With r²SCAN, we obtain for Ca8AgGa2 (C2/m) a mean Ca Bader volume of 19.4 Å^3, a mean Ag Bader volume of 68.8 Å^3 and a mean Ga Bader volume of 60.0 Å^3.

Calculations on a neutral vacancy on the Zn sublattice (VZn) in ZnBe3Te4 (P3m1) (Zn-rich limit) with r2SCAN+rVV10 yield a defect formation enthalpy ΔHf of 1.13 eV.

Calculations on Sb11S18 (P1) with r2SCAN+rVV10 yield a plasma frequency ωp of 0.96 eV, a Fermi velocity vF (rms) of 2.17 ×10⁵ m/s, a ρλ of 125 ×10⁻¹⁶ Ω m², a lowest plasma frequency ωp of 0.27 eV, a largest principal plasma frequency of 1.34 eV and a resistivity–mean free path product along the best axis of 66.9 ×10⁻¹⁶ Ω m².

Calculations on NaCo(CO3)(SO4) (P1) with r2SCAN+U yield a formation energy from the elements of -1.54 eV/atom.

Calculations on AgCuO2 (Pmmm) with r²SCAN yield a magnetisation μ0M of 0.041 T and a spin polarization at EF of 14 %.

With r²SCAN, we obtain for KLiS (P4/nmm) a K phonon band center of 121 cm⁻¹, a Li phonon band center of 328 cm⁻¹ and a S phonon band center of 184 cm⁻¹.

With r²SCAN, we obtain for ThCd3 (P63/mmc) a ρλ along the worst axis of 21.7 ×10⁻¹⁶ Ω m².

With r²SCAN, we obtain for WRu6Al5 (Cmmm) a modulus of rigidity (G) of 128 GPa, a Young modulus of 326 GPa, a lateral contraction ratio ν of 0.27, a mass density of 9.46 g cm⁻³, a K of 241 GPa and a universal anisotropy index (5G_V/GR + KV/KR − 6) of 0.01.

Calculations on ScAu3Al2 (P6_3/mmc) with r²SCAN yield a ρλ along the worst axis of 72.5 ×10⁻¹⁶ Ω m².

Calculations on a (112) slab of α-TeO2 with r2SCAN+rVV10 yield a specific surface energy of 0.71 J/m2.

Calculations on ZrNbCo (Fmmm) with r²SCAN yield an average Zr Bader charge of 1.04 e, an average Nb Bader charge of 0.35 e and an average Co Bader charge of -1.39 e.

With r²SCAN, we obtain for V4SiSe4S4 (F-43m) an elastic stiffness C11 of 98.0 GPa, an elastic stiffness C12 of 33.0 GPa and an elastic stiffness C44 of 46.7 GPa.